First-principles data

r²SCAN+U predicts that Na2CrH2F8 (space group C2/m) has a net moment per formula unit of 2.00 μB.
GGA-PBE gives orthorhombic In4Ni2La (space group Pnma) a net moment per formula unit of 0.00 μB.
SCAN predicts that tetragonal AlFeLa2O6 (space group P4/mmm) (remark: doubtful; another spin order may be lower) has a net moment per formula unit of 4.60 μB.
r²SCAN gives triclinic SnHf7O16 (space group P1) a net moment per formula unit of 0.00 μB.
r²SCAN gives CsZrSnF7 (space group P-1) a net moment per formula unit of 0.00 μB.
r²SCAN gives cubic Ru2TaLu (space group Fm-3m) a net moment per formula unit of 0.00 μB.
PBE+U predicts that rhombohedral CdEu2B6O12 (space group R-3) (remark: another spin order may be lower) has a net moment per formula unit of 14.01 μB.
r²SCAN gives garnet-type Ga2Cd3Ge3O12 a net moment per formula unit of 0.00 μB.